Simulation summary

| Crystal | Space group | Case | Theory | Remark | Result |
|---|---|---|---|---|---|
| YSi deposited on Si (110), with Zn segregated at the interface | - | - | r²SCAN with HSE06 band edges | this method failed its lab check | electron injection barrier 0.49 eV; hole injection barrier 0.63 eV |
| Ba5MnN5 | C2/m | - | HSE | - | theoretical smallest direct gap 0.56 eV |
| Ir0.25Rh0.75Ge | Pnma | random solid solution | r²SCAN | - | mean atomic volume 15.2 Å³ per atom |
| CuAlO2 (01−12) with a CuAu (101) overlayer | - | - | r²SCAN+rVV10 with HSE06 band edges | - | electron injection barrier 1.77 eV |